## AuIrNb6 [Pm-3, #200]
DFT-r2SCAN results
real part of the dielectric constant at a wavelength of 633 nm: -9.5
imaginary relative permittivity (2nk) at 633 nm: 35

## Pd2CaP [Pnma, #62]
DFT-r2SCAN results
real part of the dielectric constant at a wavelength of 633 nm: 5.8
imaginary relative permittivity (2nk) at 633 nm: 15

## As4Te3 [R-3m, #166]
r2SCAN+rVV10 results
real part of the dielectric constant at a wavelength of 633 nm: -22
imaginary relative permittivity (2nk) at 633 nm: 60

## AlZn4Sc5 [P4/mmm, #123]
DFT-r2SCAN results
real part of the dielectric constant at a wavelength of 633 nm: 0.18
imaginary relative permittivity (2nk) at 633 nm: 21

## Sc4Zn2GaAl [R-3m]
DFT-r2SCAN results
real part of the dielectric constant at a wavelength of 633 nm: -0.29
imaginary relative permittivity (2nk) at 633 nm: 26

## Zn2Ag7MgSb2 [Cmmm, #65]
DFT-r2SCAN results
real part of the dielectric constant at a wavelength of 633 nm: -10
imaginary relative permittivity (2nk) at 633 nm: 22

## Zn4La3Ge4 [C2/m, #12]
DFT-r2SCAN results
real part of the dielectric constant at a wavelength of 633 nm: 7.0
imaginary relative permittivity (2nk) at 633 nm: 20

## IrNi2Mn [I-4m2, #119]
DFT-r2SCAN results
real part of the dielectric constant at a wavelength of 633 nm: -0.16
imaginary relative permittivity (2nk) at 633 nm: 36

## GaMg2 [P-62m, #189]
DFT-r2SCAN results
real part of the dielectric constant at a wavelength of 633 nm: -19
imaginary relative permittivity (2nk) at 633 nm: 46

## Au2InGaSe4 [I-4]
r2SCAN+rVV10 results
real part of the dielectric constant at a wavelength of 633 nm: 8.7
imaginary relative permittivity (2nk) at 633 nm: 9.4

## Ir4La2Ge3As [P-4m2, #115]
DFT-r2SCAN results
real part of the dielectric constant at a wavelength of 633 nm: 1.1
imaginary relative permittivity (2nk) at 633 nm: 15

## ScPd6Pt [P4/mmm]
DFT-r2SCAN results
real part of the dielectric constant at a wavelength of 633 nm: -0.97
imaginary relative permittivity (2nk) at 633 nm: 22

## In3Pt4Mg [I4/mmm, #139]
DFT-r2SCAN results
real part of the dielectric constant at a wavelength of 633 nm: -10
imaginary relative permittivity (2nk) at 633 nm: 11

## Sn2Ba2S5 [C2/m, #12]
r2SCAN+rVV10 results
real part of the dielectric constant at a wavelength of 633 nm: 1.6
imaginary relative permittivity (2nk) at 633 nm: 6.2

## Cu3RhLa2Ge4 [P-4m2, #115]
DFT-r2SCAN results
real part of the dielectric constant at a wavelength of 633 nm: -1.4
imaginary relative permittivity (2nk) at 633 nm: 17

## RhBa4O6 [I4/mmm, #139]
DFT-r2SCAN results
real part of the dielectric constant at a wavelength of 633 nm: 3.4
imaginary relative permittivity (2nk) at 633 nm: 2.5

## Pu2CeO4 [Fd-3m, #227]
r2SCAN+U results
real part of the dielectric constant at a wavelength of 633 nm: 3.8
imaginary relative permittivity (2nk) at 633 nm: 4.0

## Sn4Au5Sb [R-3m, #166]
DFT-r2SCAN results
real part of the dielectric constant at a wavelength of 633 nm: -29
imaginary relative permittivity (2nk) at 633 nm: 20

## Zn5Ta [Cmmm, #65]
DFT-r2SCAN results
real part of the dielectric constant at a wavelength of 633 nm: 6.5
imaginary relative permittivity (2nk) at 633 nm: 21

## SnLa4Te3 [I4/mmm, #139]
r2SCAN+rVV10 results
real part of the dielectric constant at a wavelength of 633 nm: 4.1
imaginary relative permittivity (2nk) at 633 nm: 8.5

## In2Au2Ba [Pnma, #62]
DFT-r2SCAN results
real part of the dielectric constant at a wavelength of 633 nm: -10
imaginary relative permittivity (2nk) at 633 nm: 12

## Ga2Zn8Ir [C2/m, #12]
DFT-r2SCAN results
real part of the dielectric constant at a wavelength of 633 nm: 0.06
imaginary relative permittivity (2nk) at 633 nm: 29

## RhYAs [Pnma, #62]
DFT-r2SCAN results
real part of the dielectric constant at a wavelength of 633 nm: 7.2
imaginary relative permittivity (2nk) at 633 nm: 15

## Co2YBP [I4mm, #107]
DFT-r2SCAN results
real part of the dielectric constant at a wavelength of 633 nm: 3.8
imaginary relative permittivity (2nk) at 633 nm: 19